crystal, symmetry, theory, result
Cs3SrMn2F9, P-3m1, r²SCAN+U, unit cell volume (15 atoms) 266.7 Å³
LaTa2Ge2, I4/mmm, DFT (PBEsol), unit cell volume (10 atoms) 201.4 Å³